{"compound": "Pt₆GeSi₂", "space_group": "Fmmm", "method": "PBEsol", "cell volume (36 atoms) [Å³]": 564.0}
{"compound": "Mo₂Re₂S₇Se", "space_group": "P3m1", "method": "PBE+D3(BJ)", "unit cell volume [Å³]": 207.3, "number of formula units Z": 1}